We ran r2SCAN+rVV10 with HSE06 band edges on Sn (100) on SrO (001) (rock salt type) and found that its barrier height ΦBn is 1.91 eV.

We ran r2SCAN+rVV10 with HSE06 band edges on tetragonal Hf3Te2 (001) on a TiO2 (100) [P42/mnm] substrate (remark: this method failed a lab check: a barrier's change between two metals on one substrate) and found that its barrier height ΦBn is 0.47 eV and its barrier height ΦBp is 2.90 eV.

When cubic Ni (100) on a tetragonal HfO2 (001) substrate is calculated with r2SCAN+rVV10 with HSE06 band edges (remark: this method failed a lab check: a barrier's change between two metals on one substrate), the barrier height ΦBn is 1.76 eV and the barrier height ΦBp is 4.54 eV. When Ni on HfO2 is measured, the Schottky barrier for electrons is 3.4 eV (ALD film on (100) Si, internal photoemission).

When a Ni5Ga3/GaAs (100) Schottky contact is calculated with r2SCAN with HSE06 band edges (remark: this method failed its lab check), the barrier height ΦBn is 0.74 eV and the barrier height ΦBp is 0.48 eV.